Computed values

Crystal	Space group	Functional	Volume of the conventional unit cell (Z = 4) [Å³]	Volume per atom [Å³]
Fe<sub>3</sub>O<sub>4</sub>	Imma, orthorhombic	r2SCAN+U	300.7	10.74